First-principles data

trigonal Ba3Hf2TiO9 (P-3m1, no. 164), at 600 K
functional: r²SCAN
lattice thermal conductivity κL: 3.2 W/(m·K)
phonon thermal conductivity of the isotopically pure crystal: 3.2 W/(m·K)
phonon thermal conductivity for a grain size of 100 nm: 2.7 W/(m·K)
lattice thermal diffusivity αL: 1.1 mm²/s
CV per unit volume: 2.82 MJ/(m³ K)
Cv-weighted anharmonic phonon linewidth as % of frequency: 5.1

MgB4 (Pnma), (101) surface, ending in B over Mg, from the bulk band edges
functional: HSE06
surface IP: 2.59 eV